DFT results

* YIn(PO4)2 (space group I-4m2), holes: HSE06 + spin-orbit coupling highest power factor over relaxation time (300 K) 14 ×10¹⁰ W/(m K² s), highest power factor over relaxation time (600 K) 37 ×10¹⁰ W/(m K² s), highest power factor over relaxation time (900 K) 49 ×10¹⁰ W/(m K² s)
* HfFeIr4Zn2 (space group P4/mmm): r²SCAN resistivity times mean free path along worst axis 25.6 ×10⁻¹⁶ Ω m², spin polarisation of current 53 %
* arsenic(II) sulfide (space group Pbcn): r2SCAN+rVV10 shifted to the HSE06 gap computed onset above band gap 0.16 eV, onset of direct absorption at 10 per μm 2.48 eV, direct absorption at 589 nm 2.4 per μm, efficiency of an ideal solar cell 0.5 μm thick by direct absorption 26.6 %
* CaLa6Sc (space group P4/mmm): r²SCAN volume 37.4 Å³ per atom